DFT results

Ga2 La1 (P6/mmm, No. 191) by r2SCAN with the coupling to phonons → r2SCAN Sommerfeld coefficient 5.43 mJ/(mol K²) [experiment: Sommerfeld coefficient = 5.1 mJ/(mol K²) (specific heat)]